Calculated properties

[r2SCAN with HSE06 band edges] ordered Mg0.5Zn0.5S [Pmc2_1, #26], S vacancy defect, at (0, 0.17, 0.39) on Wyckoff site 2a, growth optimized to form this defect: formation energy with Fermi level in mid gap = 2.01 eV
[r2SCAN+rVV10 with HSE06 band edges] ordered AlSb0.5As0.5 [I-42d, #122], As on the Al site, growth conditions most conducive to defect formation: formation energy with Fermi level in mid gap = 2.30 eV
[r2SCAN+rVV10 with HSE06 band edges] Ba2GeTe2Se2 [P21/m], Te vacancy, site 2e at 0.61 0.25 0.91, in the growth that favours it most (remark: further charges may be stable): formation energy with Fermi level in mid gap = 1.03 eV
[r2SCAN with HSE06 band edges] SrZn2As2O8 [P2_1/c, #14], Sr vacancy defect, growth conditions most conducive to defect formation (remark: further charges may be stable): formation energy with Fermi level in mid gap = 2.82 eV
[r2SCAN+rVV10 with HSE06 band edges] SiSe2 [I-42d, #122], substitutional As impurity at the Se site, growth conditions most conducive to defect formation: formation energy with Fermi level in mid gap = 0.94 eV
[r2SCAN with HSE06 band edges] alpha-AlCuCl4, substitutional Si impurity at the Al site, growth conditions most conducive to defect formation: formation energy with Fermi level in mid gap = 2.07 eV
[r2SCAN+rVV10 with HSE06 band edges] β-InSe [P63/mmc], In vacancy, in the growth that favours it most: formation energy with Fermi level in mid gap = 1.78 eV
[r2SCAN+rVV10 with HSE06 band edges] AuPS4 [P-1, #2], Au self-interstitial, growth conditions most conducive to defect formation (remark: further charges may be stable): formation energy with Fermi level in mid gap = 0.60 eV
[r2SCAN with HSE06 band edges] Zn3LaAs3 [Pnma, #62], As self-interstitial, growth conditions most conducive to defect formation: formation energy with Fermi level in mid gap = 2.09 eV
[r2SCAN with HSE06 band edges] chalcopyrite-type ZnSiP2, P self-interstitial, growth conditions most conducive to defect formation: formation energy with Fermi level in mid gap = 3.51 eV
[r2SCAN with HSE06 band edges] FeSe2 [Pa-3, #205], substitutional F impurity at the Se site, growth conditions most conducive to defect formation: formation energy with Fermi level in mid gap = 2.00 eV
[r2SCAN with HSE06 band edges] Rh2ZnSe4 [Fd-3m, #227], Zn self-interstitial, growth conditions most conducive to defect formation (remark: further charges may be stable): formation energy with Fermi level in mid gap = 2.30 eV
[r2SCAN+rVV10 with HSE06 band edges] Cd2HgMgS4 [I-42m, #121], substitutional Li impurity at the Cd site, growth conditions most conducive to defect formation (remark: further charges may be stable): formation energy with Fermi level in mid gap = 0.44 eV
[r2SCAN+rVV10 with HSE06 band edges] CuPt-ordered InAs0.5P0.5, As on the In site, at (0, 0, 0) on Wyckoff site 3a, growth optimized to form this defect (remark: further charges may be stable): formation energy with Fermi level in mid gap = 1.19 eV
[r2SCAN with HSE06 band edges] Li2Mg2S3O12 [Pbcn, #60], Li vacancy defect, growth conditions most conducive to defect formation (remark: further charges may be stable): formation energy with Fermi level in mid gap = -1.00 eV
[r2SCAN with HSE06 band edges] CsSbP2O8 [P-3, #147], interstitial H atom, growth conditions most conducive to defect formation: formation energy with Fermi level in mid gap = 0.53 eV